[HSE06] (112̄0)-oriented Ni₂SrGe surface (space group R3̄m, no. 166), film 6.1 angstroms in thickness (remark: doubtful: it includes the strain energy of another functional's geometry): surface energy = 1.17 J/m2
[r²SCAN] (101̄1)-oriented GaCuPd₂Sc₄ surface (space group R3̄m, no. 166), terminated by a half-occupied layer of Cu, with Sc beneath: surface energy = 1.59 J/m2
[r²SCAN+rVV10] Y3Te2S (space group P-3m1), (10-12) surface: surface energy = 0.57 J/m2
[r²SCAN] cubic HfO2 (space group Fm-3m), (331) surface: surface energy = 1.29 J/m2
[HSE06] KF (space group Pm-3m), (110) surface, 9.0 Å film: surface energy = 0.31 J/m2
[MEAM (force field)] CoPt5 (space group Cmmm), (010) surface, 17.4 Å film: surface energy = 2.33 J/m2
[r²SCAN] (021)-oriented Ti₅Hf₄Sr₆O₂₄ surface (space group Cm, no. 8): surface energy = 1.24 J/m2
[r²SCAN] (210)-oriented SrGe₂ surface (space group Pnma, no. 62): surface energy = 0.51 J/m2
[r²SCAN] (110)-oriented AgSiF₆ surface (space group P1̄, no. 2): surface energy = 0.18 J/m2
[HSE06] Ca2Au2Al (space group C2/c), (100) surface, 19.7 Å film (remark: doubtful: it includes the strain energy of another functional's geometry): surface energy = 0.63 J/m2
[r²SCAN] (111)-oriented ZnNiY₂ surface (space group Fm3̄m, no. 225), without spin polarization: surface energy = 1.13 J/m2
[r²SCAN] (100)-oriented BeGeN₂ surface (space group Pna2₁, no. 33), BeGeN₂-terminated, with BeGeN₂ beneath: surface energy = 2.20 J/m2
[r²SCAN] (100)-oriented ordered Sn₀.₁₂₅Ge₀.₈₇₅O₂ surface (space group Pmmm, no. 47): surface energy = 1.24 J/m2
[PBEsol] (100)-oriented Cu₂CaO₃ surface (space group Pmmn, no. 59), film 4.1 angstroms in thickness: surface energy = 0.82 J/m2
[r²SCAN] Ba2SmOsO6 (space group Fm-3m), (111) surface, ending in half a plane of Sm over Ba (remark: The ionisation energy lies outside the usual range, so it may be wrong): surface energy = 1.50 J/m2
[r²SCAN] (111̄)-oriented NiFe₈ surface (space group C2/m, no. 12): surface energy = 2.61 J/m2
[LDA] (110)-oriented GaTi₂Ge₃ surface (space group Amm2, no. 38), film 7.7 angstroms in thickness (remark: doubtful: it includes the strain energy of another functional's geometry): surface energy = 1.62 J/m2
[r²SCAN+rVV10] InAs2Se6 (space group C2/c), (001) surface, ending in AsSe over Se: surface energy = 0.15 J/m2
[HSE06] (010)-oriented CoCeC₂ surface (space group Cc, no. 9), film 5.2 angstroms in thickness (remark: doubtful: it includes the strain energy of another functional's geometry): surface energy = 1.46 J/m2
[r²SCAN] (010)-oriented Al₂Fe₃Si₃ surface (space group P1̄, no. 2), without spin polarization: surface energy = 2.00 J/m2
[r²SCAN] (111)-oriented Co₃Mn surface (space group P4/mmm, no. 123): surface energy = 2.44 J/m2
[r²SCAN] (100)-oriented Al₂GaCo₃ surface (space group P4/mmm, no. 123), terminated by a half-occupied layer of GaAl₂, with 3 Co beneath: surface energy = 2.68 J/m2
[r²SCAN] EuRh2P2 (space group I4/mmm), (101) surface, ending in P over Rh: surface energy = 0.95 J/m2
[r²SCAN] Zr6ReOs2 (space group Cmcm), (001) surface: surface energy = 1.91 J/m2
[r²SCAN] (112)-oriented Ga₃Fe surface (space group P4₂/mnm, no. 136), without spin polarization: surface energy = 1.57 J/m2
[r²SCAN] Pr2SiO4(CN2) (space group P-1), (100) surface, ending in N over Pr: surface energy = 1.00 J/m2
[r²SCAN] (100)-oriented Al₈Ir₂V surface (space group Immm, no. 71), Al8Ir2V-terminated, with Al8Ir2V beneath: surface energy = 1.87 J/m2
[HSE06] (100)-oriented GaAgS₂ surface (space group Pmn2₁, no. 31), film 3.9 angstroms in thickness: surface energy = 0.18 J/m2
[r²SCAN] Ta3W4B2 (space group Cmmm), (111) surface: surface energy = 3.38 J/m2
[r²SCAN] (100)-oriented PdLaGe₂Si surface (space group I4mm, no. 107), film 4.4 angstroms in thickness: surface energy = 0.90 J/m2
[r²SCAN] (110)-oriented Sm surface (space group Fm3̄m, no. 225), Sm-terminated, with Sm beneath: surface energy = 1.02 J/m2
[r²SCAN+rVV10] (112̄1)-oriented hexagonal TiBaSe₃ surface: surface energy = 0.49 J/m2